Computed values

DFT-HSE06 run on ZrNbTa2Ge2 [P4mm] finished: cell volume V (Z = 1) = 106.9 Å³
r²SCAN+U run on K4Ni3F11 [Cmmm] finished: cell volume V = 507.6 Å³, number of atoms in the cell = 36, volume per atom = 14.10 Å³
r²SCAN+rVV10 run on SiCCl3F3 [C2/m] finished: cell volume V = 643.2 Å³, number of formula units Z = 4
r²SCAN+rVV10 run on Al2GeTe4 [I-4] finished: cell volume V = 465.4 Å³, number of formula units Z = 2
r²SCAN+D3(BJ) run on BaIrO2 [Cmcm] finished: cell volume V = 272.2 Å³, number of formula units Z = 4, volume per atom = 17.01 Å³
SCAN+rVV10 run on Mg2BiSbO6 [R-3] finished: cell volume V (hexagonal axes) = 374.6 Å³, number of atoms in the cell = 30
r²SCAN+U run on Cu2Mn3Ti(PO4)6 [P1] finished: cell volume V (Z = 1) = 427.7 Å³
DFT-r2SCAN run on NaAlSeS [C2] finished: cell volume V = 379.2 Å³, number of atoms in the cell = 16, volume per atom = 23.70 Å³
MACE-MPA-0+D3(BJ) (machine-learned potential) run on Ga2S5 [C2/m] finished: cell volume V (Z = 2) = 301.9 Å³
DFT-r2SCAN run on MgIr2O6 [P4_2/mnm] finished: cell volume V = 189.7 Å³, number of atoms in the cell = 18
DFT-PBEsol run on SrYCuSe3 [P2_1/m] finished: cell volume V = 292.8 Å³, number of atoms in the cell = 12
SevenNet-0 (machine-learned potential) run on NiZnSi [Pmmm] finished: cell volume V (3 atoms) = 42.49 Å³